Calculated properties

r²SCAN predicts that BiGaTeO6 [P312] (at 600 K) has a lattice thermal conductivity κL of 2.9 W m-1 K-1, a phonon thermal conductivity of the isotopically pure crystal of 2.9 W m-1 K-1, a lattice contribution to the thermal conductivity with 100 nm grains of 2.4 W m-1 K-1, a phonon thermal diffusivity Dph of 0.96 mm²/s, an isochoric heat capacity per unit volume of 2.98 MJ/(m³ K) and a heat-capacity-weighted anharmonic linewidth-to-frequency ratio in percent of 3.7.
r²SCAN gives Y2MgZrO6 [P2_1/c] (evaluated at temperature T = 600 K) a lattice thermal conductivity (κl) along [100] of 2.0 W m-1 K-1, a κL along b of 2.0 W m-1 K-1 and a lattice thermal conductivity along [001] of 1.9 W m-1 K-1.
r²SCAN gives KLiZnO2 [C2/m] (evaluated at temperature T = 300 K) a lattice thermal conductivity (κl) along [100] of 3.3 W m-1 K-1, a κL along b of 6.2 W m-1 K-1 and a lattice thermal conductivity along [001] of 2.9 W m-1 K-1.
r²SCAN+rVV10 gives BaCaMgSb2 [Cmc2_1] (evaluated at temperature T = 300 K) a lattice thermal conductivity (κl) along [100] of 2.8 W m-1 K-1, a κL along b of 2.0 W m-1 K-1 and a lattice thermal conductivity along [001] of 1.7 W m-1 K-1.
r²SCAN gives CdGaON [Pca21] (at 600 K) a lattice thermal conductivity (κl) along [100] of 5.9 W m-1 K-1, a κL along b of 5.6 W m-1 K-1 and a lattice thermal conductivity along [001] of 7.4 W m-1 K-1.
r²SCAN+rVV10 gives PtP2O6F2 [P-3] (evaluated at temperature T = 600 K) a lattice thermal conductivity κL of 3.4 W m-1 K-1, a phonon thermal conductivity of the isotopically pure crystal of 3.4 W m-1 K-1, a lattice contribution to the thermal conductivity with 100 nm grains of 2.5 W m-1 K-1, a phonon thermal diffusivity Dph of 1.2 mm²/s, an isochoric heat capacity per unit volume of 2.89 MJ/(m³ K) and a heat-capacity-weighted anharmonic linewidth-to-frequency ratio in percent of 4.4.
r²SCAN predicts that Sm4O4Se3 [Amm2] (at 600 K) has a lattice thermal conductivity (κl) along [100] of 2.9 W m-1 K-1, a κL along b of 3.5 W m-1 K-1 and a lattice thermal conductivity along [001] of 1.4 W m-1 K-1.
r²SCAN gives Ba2Mg3H10 [C2/m] (evaluated at temperature T = 300 K) a lattice thermal conductivity (κl) along [100] of 4.1 W m-1 K-1, a κL along b of 5.4 W m-1 K-1 and a lattice thermal conductivity along [001] of 3.0 W m-1 K-1.
r²SCAN predicts that Ba2RhO3F [P4/nmm] (at 300 K) has a lattice thermal conductivity κL of 3.1 W m-1 K-1, a phonon thermal conductivity of the isotopically pure crystal of 3.1 W m-1 K-1, a lattice contribution to the thermal conductivity with 100 nm grains of 2.4 W m-1 K-1, a phonon thermal diffusivity Dph of 1.4 mm²/s, an isochoric heat capacity per unit volume of 2.25 MJ/(m³ K) and a heat-capacity-weighted anharmonic linewidth-to-frequency ratio in percent of 3.3.
r²SCAN gives t-LaVO4 (evaluated at temperature T = 600 K) a lattice thermal conductivity (κl) along [100] of 3.6 W m-1 K-1, a κL along b of 3.6 W m-1 K-1 and a lattice thermal conductivity along [001] of 5.0 W m-1 K-1.
r²SCAN+U gives rutile-type VF2 (evaluated at temperature T = 300 K) a lattice thermal conductivity κL of 14 W m-1 K-1, a phonon thermal conductivity of the isotopically pure crystal of 14 W m-1 K-1, a lattice contribution to the thermal conductivity with 100 nm grains of 10 W m-1 K-1, a phonon thermal diffusivity Dph of 5.0 mm²/s, an isochoric heat capacity per unit volume of 2.77 MJ/(m³ K) and a heat-capacity-weighted anharmonic linewidth-to-frequency ratio in percent of 1.5.
r²SCAN gives LaPO4 [Cmcm] (evaluated at temperature T = 600 K) a lattice thermal conductivity κL of 3.6 W m-1 K-1, a phonon thermal conductivity of the isotopically pure crystal of 3.6 W m-1 K-1, a lattice contribution to the thermal conductivity with 100 nm grains of 3.1 W m-1 K-1, a phonon thermal diffusivity Dph of 1.4 mm²/s, an isochoric heat capacity per unit volume of 2.59 MJ/(m³ K) and a heat-capacity-weighted anharmonic linewidth-to-frequency ratio in percent of 3.9.
r²SCAN predicts that tetragonal Pt2Si (evaluated at temperature T = 600 K) (remark: metallic, and in good metals electrons carry most of the heat; by r2SCAN, their part is 170 W/(m K) at 300 K; the lattice part leaves out scattering by electrons, so may be too high) has a lattice thermal conductivity (κl) along [100] of 9.8 W m-1 K-1, a κL along b of 9.8 W m-1 K-1 and a lattice thermal conductivity along [001] of 3.7 W m-1 K-1.
r²SCAN gives HoPS [Pnma] (evaluated at temperature T = 600 K) a lattice thermal conductivity (κl) along [100] of 3.5 W m-1 K-1, a κL along b of 4.2 W m-1 K-1 and a lattice thermal conductivity along [001] of 1.6 W m-1 K-1.
r²SCAN+rVV10 gives GeAs [R3m] (evaluated at temperature T = 600 K) a lattice thermal conductivity κL of 14 W m-1 K-1, a phonon thermal conductivity of the isotopically pure crystal of 14 W m-1 K-1, a lattice contribution to the thermal conductivity with 100 nm grains of 7.6 W m-1 K-1, a phonon thermal diffusivity Dph of 8.1 mm²/s, an isochoric heat capacity per unit volume of 1.69 MJ/(m³ K) and a heat-capacity-weighted anharmonic linewidth-to-frequency ratio in percent of 1.4.
r²SCAN+rVV10 predicts that AgBiO2 [P2_1/m] (evaluated at temperature T = 300 K) has a lattice thermal conductivity (κl) along [100] of 5.4 W m-1 K-1, a κL along b of 5.9 W m-1 K-1 and a lattice thermal conductivity along [001] of 3.5 W m-1 K-1.